{"compound": "HoFe3Zn2", "space_group": "P6/mmm", "method": "MVS", "remark": "another spin order may be lower", "magnetic moment per formula unit [μB]": 10.78}
{"compound": "Ca3MgTe4", "space_group": "Pm-3m", "method": "r2SCAN+rVV10", "M_tot per f.u. [μ_B]": 0.00}
{"compound": "Ca12Fe8Zr7TiSi4O48", "space_group": "P-1", "method": "r2SCAN+U", "magnetic moment per formula unit [μB]": 0.00}
{"compound": "Ca6Ge2Se3S5", "space_group": "No. 6", "method": "HSE06", "total magnetic moment [μB/formula unit]": 0.00}